{"formula": "RhZn5", "sg": "#189", "xc": "r2SCAN", "electric field gradient Vzz at Rh [×10²¹ V/m²]": 0.85, "ηQ(Rh)": 0.00}
{"formula": "Cs3Li2CeBr8", "sg": "#164", "xc": "r2SCAN+U", "electric field gradient Vzz at Li [×10²¹ V/m²]": -0.173, "ηQ(Li)": 0.00, "Li NQCC (absolute value) [MHz]": 0.167, "highest zero-field quadrupole resonance frequency of the Li nuclei [MHz]": 0.084}
{"formula": "SbTeSe", "sg": "#12", "xc": "r2SCAN+rVV10", "electric field gradient Vzz at Sb [×10²¹ V/m²]": -15.6, "ηQ(Sb)": 0.16, "Sb NQCC (absolute value) [MHz]": 204, "highest zero-field quadrupole resonance frequency of the Sb nuclei [MHz]": 61.0, "electric field gradient Vzz at Te [×10²¹ V/m²]": 53.6, "ηQ(Te)": 0.05}
{"formula": "Ta4CuGaC2", "sg": "P-6m2", "xc": "r2SCAN", "electric field gradient Vzz at Cu [×10²¹ V/m²]": -7.74, "ηQ(Cu)": 0.00, "Cu NQCC (absolute value) [MHz]": 41.2, "highest zero-field quadrupole resonance frequency of the Cu nuclei [MHz]": 20.6, "electric field gradient Vzz at Ga [×10²¹ V/m²]": -13.7, "ηQ(Ga)": 0.00}